First-principles data

1. Ti₆CuNi (space group P4/mmm): PBEsol+DMFT electronic heat capacity coefficient γ 23.960 mJ/(mol K²)
2. NiCo₅ (space group P2/m): PBEsol+DMFT electronic heat capacity coefficient γ 87.72 mJ/(mol K²)
3. MnCoZn (space group I4mm): r²SCAN energy above hull 45 meV/atom, cohesive energy 3.25 eV/atom, states at Fermi level 0.45 per eV per atom, unenhanced Sommerfeld coefficient 3.15 mJ/(mol K²), density 7.92 g/cm³
4. CoIrAl₆ (space group Cm): PBEsol+DMFT electronic heat capacity coefficient γ 28.864 mJ/(mol K²)